DFT results

C7H13N3 (P-1) | HSE | calculated VBM–CBM gap 5.20 eV
Ni3Ba2O8 (C2/m), holes | r²SCAN+U + spin-orbit coupling (remark: The undoped crystal's own electrons and holes change the coefficient by 10 μV/K or more up to 10¹⁸ per cm³ at 600 K and up to 10¹⁹ at 900 K, and the second set's often at heavier doping and lower temperature too. Those values hang on the gap, and on giving electrons and holes the same relaxation time. HSE06 gives these bands a gap of 2.23 eV) | Seebeck coefficient (1e+18 cm⁻³ doping, 600 K) 740 μV/K | Seebeck coefficient (1e+19 cm⁻³ doping, 600 K) 565 μV/K | Seebeck coefficient (1e+20 cm⁻³ doping, 600 K) 367 μV/K | Seebeck coefficient (1e+21 cm⁻³ doping, 600 K) 170 μV/K
Au4Ag (I4/m) | r²SCAN | average partial charge on silver by Bader partitioning 0.30 e | average partial charge on gold by Bader partitioning -0.08 e
interface between Cu (001) and andalusite-structured Al2SiO5 (001) | r²SCAN+rVV10 with HSE06 band edges | electron Schottky barrier 3.60 eV
C7H10O6 (P21) | r²SCAN+rVV10 | electron effective mass for density of states calculations 8.4 mₑ | effective density of states in the conduction band at room temperature 6.1e+20 cm⁻³ | energy of the next conduction band above the lowest one 0.00 eV | hole density-of-states effective mass 21 mₑ | valence-band effective DOS at room temperature 2.5e+21 cm⁻³ | splitting of the top two valence bands 0.00 eV
Hg2Cd3S3Te2 (I-4m2), uniaxial strain ∥ [001]: -1.2% | Stillinger-Weber (force field) | volume 28.1 A^3/atom
SrZn11Al (C2/m) | r²SCAN | reflectance at a wavelength of 450 nm 76 % | reflectance at a wavelength of 550 nm 76 % | reflectance at a wavelength of 633 nm 75 % | reflectance at a wavelength of 650 nm 75 %
Co3Tm2Si5 (C2/c) | r²SCAN (remark: 4f moments left out; the magnetic order is undecided) | largest site-resolved magnetic moment 0.55 μ_B | magnetisation μ0M 0.05 T | magnitude of the spin polarisation P at the Fermi energy 2 %
CuLaO3 (R-3c) | r²SCAN | vibrational free energy F_vib at T = 50 K 56 meV atom⁻¹ | vibrational free energy F_vib at T = 100 K 54 meV atom⁻¹ | vibrational free energy F_vib at T = 200 K 44 meV atom⁻¹ | vibrational free energy F_vib at T = 298 K 25 meV atom⁻¹ | vibrational free energy F_vib at T = 600 K -71 meV atom⁻¹ | vibrational free energy F_vib at T = 1000 K -255 meV atom⁻¹
Cu3As4O6F6 (Cm) | r²SCAN | formation energy from the elements -1.49 eV atom⁻¹
cubic LaMg (111)/hexagonal WS2 (0001) stack | r²SCAN+rVV10 (remark: this method failed a lab check: work of separation) | work of interfacial separation 1.06 J/m^2
Sn(100) on Ga2O3(100) (β-gallia structure) | r²SCAN+rVV10 (remark: this method failed a lab check: a work of adhesion's change between two substrates) | work of separation (WoS) 0.410 J/m^2 | metal–substrate work of adhesion Wa (not exceeding 2σ_metal) 0.414 J/m^2 | contact angle (CA) 108 °
Mg5Lu6Ge5O24 (I-42d) | r²SCAN | volumetric mass density 6.98 g/cm3 | decomposition energy (negative if stable) 6 meV atom⁻¹ | cohesive energy of the solid 5.99 eV atom⁻¹
Na2HPO4 (P21/c) | r²SCAN | high-frequency relative permittivity 2.28 | lattice contribution to the permittivity ε_latt 4.15 | refractive index (RI) 1.51 | birefringence 0.048 | below-bandgap Fresnel reflectance 0.041 | electronic polarizability volume 6.43 Å³ per formula unit; vs lab value: Na2HPO4 (P21/m): refractive index 1.525 (at 589 nm, greatest principal value)
LiCrSnCl6 (P-31c) | r²SCAN+U | calculated VBM–CBM gap 1.57 eV
Ru6Nb7B8 (P6/m) | r²SCAN | calculated VBM–CBM gap 0.00 eV
TlKO2 (R-3m), hydrogen at an interstitial site | DD-RSH-CAM | E(+/0) - E_VBM 2.97 eV | E_CBM - E(+/0) 0.03 eV
GdOF (P4/nmm) | r²SCAN shifted to the HSE06 gap | ordinary index no at 589 nm (E ⊥ c) 1.83 | refractive index at 589 nm for light polarized along c 1.77; vs lab value: GdOF (phase not stated): refractive index 1.8 (at 589 nm)
monolayer PdS2 on Ta(110) | r²SCAN+rVV10 (remark: the sheet didn't stay whole) | unrelaxed separation energy per unit area 6.168 J/m^2 | interface distance d 1.801 Å | WF of the contact 4.996 eV | vacuum level shift on adding the 2D layer 0.495 eV
MgP2 (P43212) | r²SCAN (remark: without LO-TO splitting) | top zone-centre optical mode 464 cm^-1
PtP2S6 (C2), F on S's site, site 4c at 0.24 -0.0 0.76 | r²SCAN+rVV10 with HSE06 band edges | E(+/0) - E_VBM 0.67 eV | E_CBM - E(+/0) 1.24 eV | E(0/-) - E_VBM 1.70 eV | E_CBM - E(0/-) 0.21 eV
InZnEr (P63/mmc) | r²SCAN (remark: 4f levels left out) | calculated VBM–CBM gap 0.00 eV
interface between W (110) and orthorhombic perovskite-structured LaScO3 (001) | r²SCAN+rVV10 (remark: this method failed a lab check: a work of adhesion's change between two substrates) | work of separation (WoS) 2.01 J/m^2 | metal–substrate work of adhesion Wa (not exceeding 2σ_metal) 2.01 J/m^2 | contact angle (CA) 119 °
Ti5Ru6Zn (Immm) | r²SCAN | real part of the dielectric function at 633 nm 19 | ε2 at 633 nm 31